Computed values

Within r2SCAN+rVV10 with HSE06 band edges, 1L-BiOCl on a TaSe2 electrode (remark: this method failed a lab check: a barrier's change between two contacts, against spectra) is found to have a Schottky barrier to the valence band of 2.628 eV.

a-AlGaO3 on top of GaN was studied in r2SCAN with hybrid band edges (remark: a learned potential made the glass), where its VBO (barrier for holes) equals 1.452 eV.

a Cu3Ru gate electrode on a-ZrO2 was studied in r2SCAN with HSE06 band edges (remark: a learned potential made the glass; doubtful), where its Schottky barrier to the valence band equals 3.815 eV.

a crystalline Mo3Pb gate electrode on a-HfO2, with 2 O/nm² at the interface was studied in r2SCAN with HSE06 band edges (remark: a learned potential made the glass; doubtful), where its Schottky barrier to the valence band equals 3.784 eV.

crystalline HfNbC2 on amorphous Al2O3 with 4.5 O/nm² between them was studied in r2SCAN with HSE06 band edges (remark: a learned potential made the glass; doubtful), where its Schottky barrier to the valence band equals 4.333 eV.

Within r2SCAN with hybrid band edges, amorphous Ti0.8Y0.2O1.9 on InGaP2 (remark: a learned potential made the glass; this method failed its lab check) is found to have a VBO (barrier for holes) of 2.365 eV.

a crystalline TiAlN2 gate electrode on a-ZrO2, with 7 O/nm² at the interface was studied in r2SCAN with HSE06 band edges (remark: a learned potential made the glass; doubtful), where its Schottky barrier to the valence band equals 1.894 eV.

a film of IrSi on AlGaN2(0001) was studied in r2SCAN with HSE06 band edges (remark: this method failed its lab check), where its Schottky barrier to the valence band equals 3.67 eV.

Within r2SCAN with HSE06 band edges, a crystalline MoTaC2 gate electrode on a-HfO2, with 7 O/nm² at the interface (remark: a learned potential made the glass; doubtful) is found to have a Schottky barrier to the valence band of 3.61 eV.

a BiNb gate electrode on a-HfO2 was studied in r2SCAN with HSE06 band edges (remark: a learned potential made the glass; doubtful), where its Schottky barrier to the valence band equals 3.50 eV.

a crystalline TiWN2 gate electrode on a-HfO2, with 4.5 O/nm² at the interface was studied in r2SCAN with HSE06 band edges (remark: a learned potential made the glass; doubtful), where its Schottky barrier to the valence band equals 3.26 eV.

a-Sr2Y2O5 on top of 4H-SiC was studied in r2SCAN with hybrid band edges (remark: a learned potential made the glass), where its VBO (barrier for holes) equals 2.11 eV.